Computed values

- Cu3Ag [P2_1/m]: DFT (r2SCAN) C_abs/V of a small sphere in water (400–700 nm) 28 μm²/μm³, C_abs/V of a small sphere in water (700–1350 nm) 1.4 μm²/μm³